PET-OMat run on Li₂FeAlO₄ (P2/m, #10) finished: rise of pressure for each kelvin at fixed volume and 300 K by a learned potential = 4.96 MPa/K
rVV10 run on TlYS₂ (R3̄m, #166) finished: hole mass (harmonic mean over directions) = 0.341 m_e
r2SCAN+U run on Y₄CuFe₃O₁₂ (P1̄, #2) finished: density = 5.80 g/cm³, energy above competing phases = 5 meV/atom
DFT (PBE) run on Nb₆Ni₇Ga₆ (P4̄m2, #115) finished: density = 7.89 g/cm³, cohesive energy = 5.14 eV/atom, states at Fermi level = 0.20 per eV per atom
PET-OMAD, Reuss's bound at 300 K (on a structure that the potential relaxed and DFT didn't) run on CsSbTeO6 (Imma) finished: Reuss bulk modulus at 300 K by a learned potential = 104 GPa
anisotropic Eliashberg theory in r2SCAN run on Rb₂Au₃Te₃ (P6̄2m, #189) finished: superconducting temperature by anisotropic Eliashberg theory in r2SCAN = 0.0 K
PET-MAD-S 1.6 (machine-learned potential) run on TiNbC2 (P4/mmm) finished: formation energy = -0.9 eV/atom
DFT (r2SCAN) run on HfSSe (P3m1, #156), -4.5% uniaxial strain along [0001] finished: calculated band gap = 0.7 eV